DFT results

| Crystal | Space group | Case | Functional | Result |
|---|---|---|---|---|
| Cu2ZrTeSeS | C2/m, No. 12 | evaluated at temperature T = 300 K | r2SCAN | median speed (heat carriers along the worst direction) 1.1 km/s; median lifetime (heat carriers along the worst direction) 31 ps |
| YInSe3 | R3m, No. 160 | evaluated at temperature T = 300 K | r²SCAN+rVV10 | median speed (heat carriers along the worst direction) 1.2 km/s; median lifetime (heat carriers along the worst direction) 46 ps |
| La2Cl5 | P2_1/m, No. 11 | evaluated at temperature T = 300 K | r²SCAN+rVV10 | median speed (heat carriers along the best direction) 1.7 km/s; median lifetime (heat carriers along the best direction) 10 ps |
| Sr2InGaS5 | Cmc2_1, No. 36 | evaluated at temperature T = 300 K | r2SCAN | median speed (heat carriers along the worst direction) 2.0 km/s; median lifetime (heat carriers along the worst direction) 16 ps |
| BiMnS2Br | C2/m, No. 12 | evaluated at temperature T = 300 K | r2SCAN | median speed (heat carriers along the best direction) 1.3 km/s; median lifetime (heat carriers along the best direction) 5.3 ps |
| HfSe2 | R-3m, No. 166 | evaluated at temperature T = 600 K | r²SCAN+rVV10 | median speed (heat carriers along the worst direction) 1.5 km/s; median lifetime (heat carriers along the worst direction) 32 ps |
| Cs2ThF6 | Immm, No. 71 | evaluated at temperature T = 300 K | r2SCAN | median speed (heat carriers along the worst direction) 1.1 km/s; median lifetime (heat carriers along the worst direction) 8.4 ps |
| BiMg2IrO8 | Cmmm | at 600 K | r2SCAN | median speed (heat carriers along the best direction) 3.1 km/s; median lifetime (heat carriers along the best direction) 6.8 ps |
| KBPO4F | Cc, No. 9 | evaluated at temperature T = 300 K | r2SCAN | median speed (heat carriers along the worst direction) 1.9 km/s; median lifetime (heat carriers along the worst direction) 4.2 ps |
| RbMnP | P4/nmm, No. 129 | evaluated at temperature T = 300 K | r²SCAN+rVV10 | median speed (heat carriers along the best direction) 1.8 km/s; median lifetime (heat carriers along the best direction) 21 ps |
| SrB5O7F3 | Cmc2_1, No. 36 | evaluated at temperature T = 600 K | r2SCAN | median speed (heat carriers along the worst direction) 1.9 km/s |
| KLiSi2O5 | P2_1, No. 4 | evaluated at temperature T = 600 K | r2SCAN | median speed (heat carriers along the best direction) 2.0 km/s; median lifetime (heat carriers along the best direction) 0.47 ps |
| CoO2 | C2/m | at 300 K | r²SCAN+U+rVV10 | median speed (heat carriers along the best direction) 4.8 km/s; median lifetime (heat carriers along the best direction) 17 ps |
| MgGeTeO6 | P-31c | at 600 K | r2SCAN | median speed (heat carriers along the worst direction) 2.1 km/s; median lifetime (heat carriers along the worst direction) 5.5 ps |
| KNpN2 | C2/m, No. 12 | evaluated at temperature T = 600 K | r2SCAN | median speed (heat carriers along the worst direction) 1.8 km/s; median lifetime (heat carriers along the worst direction) 10 ps |
| NiGa2Cl8 | C2/c, No. 15 | evaluated at temperature T = 300 K | r²SCAN+U+rVV10 | median speed (heat carriers along the best direction) 1.6 km/s; median lifetime (heat carriers along the best direction) 5.1 ps |
| Pr2Te4O11 | C2/c, No. 15 | evaluated at temperature T = 300 K | r2SCAN | median speed (heat carriers along the best direction) 2.0 km/s; median lifetime (heat carriers along the best direction) 11 ps |
| BaSrGaGeN | P2_1/m, No. 11 | evaluated at temperature T = 300 K | r²SCAN+rVV10 | median speed (heat carriers along the worst direction) 1.4 km/s; median lifetime (heat carriers along the worst direction) 18 ps |